First-principles data

Compound; Symmetry; System; Theory; Remark; HSE06-D4 Ead of C [eV]
Y2SiTe; R-3m; (10-14) surface; the study of adsorption in HSE06+D4 (starting from r2SCAN's structures); at this coverage; 2.68